DFT results

| crystal | symmetry | case | theory | remark | result |
|---|---|---|---|---|---|
| orthorhombic BaCaZn2 | #38 | - | r2SCAN | - | hyperbolic bandwidth 0.00 eV; average interband contribution to Im(ε) in the 800–2500 nm range 33 |
| TiSi2(010) (C54 structure)–TiN(001) interface | - | - | r2SCAN+rVV10 | - | separation work 1.63 J/m2; adhesion work (no more than twice the surface energy of the metal) 1.63 J/m2; equilibrium wetting angle θeq 95 deg; film–substrate separation 1.77 Å |
| monoclinic CsSrPSe4 | #11 | - | r2SCAN+rVV10 | - | Cs 5p orbital occupancy per atom 6.0; occupied Cs 5p band centre relative to the VBM -7.85 eV; P 3p orbital occupancy per atom 3.0; Se 4p orbital occupancy per atom 4.8; occupied Se 4p band centre relative to the VBM -1.78 eV |
| Ca2MnWO6 | P21/c | - | r2SCAN+U | - | single-axis rms displacement u_rms (Ca, 298 K) 0.086 Å; single-axis rms displacement u_rms (Mn, 298 K) 0.075 Å; single-axis rms displacement u_rms (W, 298 K) 0.059 Å; single-axis rms displacement u_rms (O, 298 K) 0.086 Å |
| F-terminated diamond(111)–YPt2 interface | - | - | r2SCAN with HSE06 band edges | this method failed its lab check | ΦBn 0.28 eV; ΦBp 5.01 eV |
| monoclinic C2H6Hg | #14 | - | rVV10 | - | volume per atom 11 Å³ per atom |
| ZrW2N4 | Pbcn | temperature: 300, mass of: N, mass: 31.0 | Boltzmann equation in r2SCAN, with N's mass set to 31 | - | off-diagonal share of the phonon thermal conductivity at room temperature from r2SCAN Boltzmann transport with one atomic species assigned a different mass 1.51 %; 4-phonon to total scattering rate ratio τ_4ph⁻¹/τ_tot⁻¹ for heat-carrying modes with one element's mass rescaled (phonon BTE, r2SCAN, 300 K) 4.6 %; phonon MFP at 50% κL accumulation at room temperature from the r2SCAN BTE with the atomic mass of one element modified 64.4 nm; κL along a at room temperature (BTE, r2SCAN, one element's mass modified) 7.85 W/mK; κL along b at room temperature (r2SCAN, phonon BTE, modified mass for one element) 21.22 W/mK; phonon thermal conductivity in the c direction at room temperature from the BTE with r2SCAN force constants and one element assigned a different mass 25.73 W/mK |
| monoclinic MoAs2 | #12 | - | PET-OMAD-S (machine-learned potential) | - | compression modulus 144 GPa |
| trigonal Ag2MnF8 | #164 | - | r2SCAN+U shifted to the HSE06 gap | - | computed absorption edge offset above Eg 0.04 eV; direct absorption onset at α = 10 μm⁻¹ 2.54 eV; optical absorption coefficient for vertical transitions at a wavelength of 589 nm 0.00 per μm; ideal solar cell efficiency for a 0.5 μm thick absorber with direct absorption only 12.8 % |
| Ca2In3Ga | Pmm2 | - | r2SCAN | - | In 5s orbital occupancy per atom 1.1; barycentre of the filled part of the In 5s band referenced to the Fermi energy -6.22 eV; In 5p orbital occupancy per atom 2.5; barycentre of the filled part of the In 5p band referenced to the Fermi energy -2.72 eV; Ga 4s orbital occupancy per atom 1.2; barycentre of the filled part of the Ga 4s band referenced to the Fermi energy -6.73 eV |
| monoclinic Ni3Ru2Ir4 | #12 | - | r2SCAN | - | interband ε2 at 3 eV 20; interband ε2 at 5 eV 6.4 |
| rhombohedral Cd5S4Se | #160 | under biaxial strain of -0.5% in the (0001) plane | PBEsol | - | volume per atom 25 Å³ per atom |
| hexagonal Ca3Mg3Zn2 | #189 | - | r2SCAN | - | hyperbolic bandwidth 0.00 eV; average interband contribution to Im(ε) in the 800–2500 nm range 33 |
| Ce3InS6 | P21212 | - | r2SCAN | - | electron effective mass m* 1.00 mₑ |
| tetragonal Sr4Fe3IrO12 | #83 | - | r2SCAN+U | - | VB effective density of states at room temperature 3e+19 cm^-3; E(VB) − E(VB−1) in the spin channel of the valence-band maximum 0.08 eV; absolute VBM↑–VBM↓ separation 0.22 eV |
| monoclinic InGa3N3As | #8 | - | SevenNet-l3i5 (machine-learned potential) | - | compression modulus 96 GPa |
| tetragonal YAgCr2O8 | #119 | temperature: 300 | r2SCAN+U | - | largest eigenvalue of κ_lat (r2SCAN+U, phonon BTE, T = 300 K) 2.27 W/mK; κl,avg (300 K, isotopically pure, BTE, r²SCAN+U) 2.15 W/mK; four-phonon contribution to the total scattering rate of heat-carrying phonons at room temperature (BTE, r2SCAN+U) 22.3 %; mean free path at which the normalized cumulative κph reaches 0.5 at room temperature in r²SCAN+U BTE calculations 8.8 nm; κL along a at room temperature (BTE, r2SCAN+U) 2.08 W/mK; κ_lat,b (300 K, BTE, r²SCAN+U) 2.08 W/mK |
| chalcopyrite-type LiPN2(001) surface | - | terminated by half a plane of N, with LiP beneath | r2SCAN | - | Δz of surface N (positive away from the slab center) 0.34 Å |
| Na2Be2Si3O9 | Pnma | - | r2SCAN | - | pressure coefficient of the band gap dE_g/dP 46.0 meV/GPa; computed bandgap volume deformation potential αV -3.33 eV; computed logarithmic volume derivative of the minimum direct bandgap -3.33 eV; hydrostatic bulk modulus 72.5 GPa |
| orthorhombic AgAu2 | #63 | - | r2SCAN | - | heat of formation -0.1 eV/atom |
| rhombohedral Ti2FeNiSb2 | #160 | - | r2SCAN | - | K/μ 1.83; speed of longitudinal sound waves 5.85 km s⁻¹; transverse elastic wave velocity vt 3.29 km s⁻¹; average sound speed v_avg 3.66 km s⁻¹; Debye characteristic temperature 424 K; amorphous limit of the lattice thermal conductivity 1.0 W/mK |
| cubic Y3ScO6 | #206 | - | r2SCAN | - | D_calc 4.79 g cm⁻³; decomposition energy (negative if stable) 29 meV per atom; E_coh 7.19 eV/atom |
| tetragonal LaYZn2As2O2 | #99 | Mg at the La position, at the allowed chemical potentials that minimize its formation energy | r2SCAN with HSE06 band edges | - | energy of defect formation with the Fermi level at the gap centre 0.54 eV |
| orthorhombic SrAuIn4 | #63 | - | r2SCAN | - | g(EF) 0.27 per eV per atom |
| CuInGeSe4 | I-4 | - | GW (G₀W₀@r2SCAN) | - | QP weight at the VBM 0.71; quasiparticle residue at the bottom of the conduction band 0.78 |
| orthorhombic KZnAuSe2 | #67 | - | r2SCAN+rVV10 | - | Se 4p orbital occupancy per atom 5.0; occupied Se 4p band centre relative to the VBM -3.04 eV |
| tetragonal AgGaGeO4 | #82 | - | r2SCAN | - | mean phonon frequency ⟨ω⟩ for Ag atoms 78 cm^-1; mean phonon frequency ⟨ω⟩ for Ga atoms 249 cm^-1; mean phonon frequency ⟨ω⟩ for Ge atoms 293 cm^-1; mean phonon frequency ⟨ω⟩ for O atoms 466 cm^-1 |
| tetragonal La2Ni4AgSi3 | #115 | - | r2SCAN | - | average interband contribution to Im(ε) in the 800–2500 nm range 29 |
| Ba2In7Sn | P-4m2 | - | PET-OMat-S (machine-learned potential) | - | lowest ω_opt(Γ) (< 0 if imaginary) 11.01 cm^-1 |
| orthorhombic NaAl(CO3)(OH)2 | #74 | - | r2SCAN | - | net magnetic moment μ 0.0 μB per atom |
| monoclinic RaPd2S4 | #11 | - | r2SCAN shifted to the HSE06 gap | - | computed absorption edge offset above Eg 0.27 eV; direct absorption onset at α = 10 μm⁻¹ 2.44 eV; optical absorption coefficient for vertical transitions at a wavelength of 589 nm 1.4 per μm; ideal solar cell efficiency for a 0.5 μm thick absorber with direct absorption only 17.4 % |
| tetragonal Ti4MnCo | #123 | - | r2SCAN | - | product of resistivity and electron mean free path along the least favourable axis 16.4 ×10⁻¹⁶ Ω m²; current spin polarization -4 % |